Calculations on Sr₂InTaO₆ (C2/m) with MACE-MPA-0 (machine-learned potential) yield a unit cell volume (Z = 2) of 278.2 Å³.